compound; space group; method; result
cubic InBSCl4; F-43m; PET-MAD-S 1.6 (machine-learned potential); "cell volume V 715.0 Å³; number of formula units Z 4"
tetragonal NaLiCu2I4; I-42m; r2SCAN+rVV10; "unit cell volume 501.9 Å³; number of atoms in the cell 16; volume per atom 31.37 Å³"